Calculated properties

DFT-r2SCAN predicts that orthorhombic CrP (chromium monophosphide) (Cmcm) has a lowest zone-center optical phonon frequency (negative if imaginary) of 123.5 1/cm.